Task: estimate the r²SCAN result for amorphous W76Si24 (remark: a learned potential made the glass; not converged).
Answer: Seebeck coefficient at 300 K -3.4 uV/K